Formula & Symmetry & Theory & Remark & Result \\
\hline
SnMn2K3Br9 & P-3m1 & r2SCAN+U+rVV10 shifted to the HSE06 gap & - & onset of direct absorption at 1 per μm 3.45 eV; calculated onset above band gap 0.43 eV; onset of direct absorption at 10 per μm 3.57 eV; direct absorption at 589 nm 0.00 per μm; efficiency of an ideal solar cell 0.5 μm thick by direct absorption 1.2 % \\
Hg3RbCs2F12 & C2 & hybrid DFT (HSE06) & - & sizes of the largest moments within atomic spheres (Hg) 0.33 μB; sizes of the largest moments within atomic spheres (F) 0.18 μB \\
Mg2La3Sb3O14 & R-3m & DFT (r2SCAN) & has imaginary modes & electronic permittivity 3.89; refractive index 1.97; birefringence 0.001; reflectance below the gap 0.107; electronic polarisability 33.8 Å³ per formula unit; highest polar longitudinal frequency 734 cm-1 \\
C30H30Gd2N2O16 & P-1 & r2SCAN+rVV10 & - & elastic constant (C45) -7.5 GPa; elastic constant (C46) 7.0 GPa; elastic constant (C56) -1.0 GPa \\